Computed values

sodium tantalum bismuth oxide (Na₂TaBiO₆) [R3] by DFT-PBEsol → cell volume (hexagonal axes, 30 atoms) 374.8 Å³